DFT results

1. YGeSbO6 (Cm, No. 8): DFT-HSE06 unit cell volume 227.2 Å³, number of formula units Z 2
2. GeS2 (germanium disulfide) (I-42d, No. 122): HISS cell volume (12 atoms) 287.4 Å³, volume per atom 23.95 Å³
3. PtPd4AgAu3 (Imm2, No. 44): DFT-r2SCAN volume of the conventional unit cell (Z = 2) 289.0 Å³
4. cubic perovskite barium ruthenate: DFT-PBEsol (remark: doubtful) volume of the unit cell (5 atoms) 62.89 Å³, volume per atom 12.58 Å³
5. BaZnO2 (barium zincate) (Cmcm, No. 63): DFT-r2SCAN volume of the conventional unit cell (Z = 4) 248.4 Å³
6. Fe3Ga5O12 (Pm, No. 6): DFT-r2SCAN cell volume (Z = 1) 215.6 Å³
7. Y2Ge3 (Immm): DFT-PBEsol unit cell volume 210.7 Å³, number of atoms in the cell 10, volume per atom 21.07 Å³
8. YAu5 (P6/mmm): TM cell volume V (6 atoms) 119.5 Å³, volume per atom 19.92 Å³
9. ZnS (zinc sulfide) (P6_3mc, No. 186): DFT-PBEsol unit-cell volume (32 atoms) 615.4 Å³
10. NaBi3O4Cl2 (Amm2, No. 38): DFT-r2SCAN volume of the unit cell (20 atoms) 370.8 Å³
11. Zr6FeAs2 (P-62m, No. 189): DFT-r2SCAN conventional cell volume (Z = 1) 174.1 Å³, volume per atom 19.34 Å³
12. Ni3Ga2TiO8 (R-3m, No. 166): DFT-r2SCAN unit-cell volume (hexagonal axes) 428.0 Å³, number of formula units Z 3, volume per atom 10.19 Å³